First-principles data

K₂B₄O₇ (space group P1̄)
functional: r²SCAN
magnetic moment: 0.00 μB per atom

La4PtSe3 (space group Cmmm)
functional: r2SCAN+rVV10
magnetic moment: 0.00 μB per atom

HfMoSb₄ (space group Cm)
functional: r2SCANh
magnetic moment: 0.00 μB per atom

Li₂UNpN₄ (space group I4̄m2)
functional: r²SCAN
magnetic moment: 0.00 μB per atom

Mn₃HgTe₄ (space group P1), -3% uniaxial strain along [010]
functional: r2SCAN+rVV10
magnetic moment: 0.00 μB per atom

Sr₂Ir₃O₈ (space group C2/m)
functional: r²SCAN
magnetic moment: 0.00 μB per atom

Ba₈RhPt₂Zn (space group P2/m)
functional: r²SCAN
magnetic moment: 0.02 μB per atom

Na₃Li₂Fe₃Zr₄O₁₅ (space group P6̄2m)
functional: r²SCAN
magnetic moment: 0.00 μB per atom